At the r²SCAN+U shifted to the HSE06 gap level, MnZrO3 (space group R-3) shows a long-wavelength refractive index of 2.05, a clamped-ion dielectric permittivity ε(∞) of 4.19, a RI at 589 nm of 2.09, a long-wavelength Δn of 0.088, a Δn(589 nm) of 0.094 and a constringence of 32.
At the DFT-r2SCAN level, EuCm3V4O16 (space group C222) shows an a-axis electron effective mass of 27 m₀.
According to DFT-HSE06, HfNbV4 (space group #216) has a density of electronic states g(E) within roughly 0.2 eV on either side of the Fermi level of 1.566 states/eV per atom.
According to DFT-PBEsol, BaVPO6 (space group P312) has a Debye temperature derived from elastic moduli of 468.6 K.
According to DFT-r2SCAN, Hf2In4Ga (space group #127) has an intensity reflection coefficient at 450 nm of 54 %, an intensity reflection coefficient at 550 nm of 54 %, an intensity reflection coefficient at 633 nm of 54 % and an intensity reflection coefficient at 650 nm of 55 %.
According to DFT-r2SCAN, SrMg11Pt (space group #12) has a C46 of -0.4 GPa.
According to r²SCAN+rVV10, a randomly substituted solid solution of Ge0.625Ag0.375S (space group #62) has a ΔH_f of -0.2 eV per atom.
According to DFT-PBEsol, TiSn3S6Se2 (space group C2) has an a of 12.46 Å, a b-axis length of 7.330 Å, a lattice constant c of 7.312 Å, a crystal density of 4.517 g/cm³, an avg. NN distance r_NN of 2.502 Å and an angle between the a and c axes of the conventional cell of 123.9 deg.
According to DFT-r2SCAN, Zr2Pt2Au (space group #127) has an ε_2 at 3 eV excluding the intraband (Drude) term of 15 and an ε_2 at 5 eV excluding the intraband (Drude) term of 9.4.
According to DFT-PBEsol, Cs2TeI4 (space group #139) has a bulk modulus of 8 GPa.
At the DD-RSH-CAM level, A-site-ordered perovskite YMn3Al4O12 (remark: not the ground state) shows a calculated energy gap of 6.0 eV.
At the WC level, CdHfN2 (space group #141) shows a lowest Γ-point phonon frequency excluding acoustic modes (imaginary reported as negative) of -52.71 cm^-1.